Computed values

We ran r2SCAN on a crystalline Hf₃NbN₄ gate electrode on a-HfO₂, interfacial oxygen 7 nm⁻² (remark: a learned potential made the glass; this method failed its lab check) and found that its effective metal work function is 4.523 eV.

When a Ta₃Ba gate electrode on a-SiO₂ is calculated with r2SCAN (remark: a learned potential made the glass), the effective metal work function is 3.007 eV, the work function of the separated electrode is 2.188 eV and the unrelaxed work of adhesion is 1.754 J m-2.

We ran r2SCAN on crystalline Ir3Sc on amorphous HfO2 with 2 O/nm² between them (remark: a learned potential made the glass; this method failed its lab check) and found that its effective metal work function is 4.545 eV.

When a crystalline Re₃Hf gate electrode on a-Al₂O₃, interfacial oxygen 7 nm⁻² is calculated with r2SCAN (remark: a learned potential made the glass; this method failed its lab check), the effective metal work function is 4.565 eV.

We ran r2SCAN on a crystalline CuMo gate electrode on a-Al₂O₃, interfacial oxygen 4.5 nm⁻² (remark: a learned potential made the glass; this method failed its lab check) and found that its effective metal work function is 4.742 eV.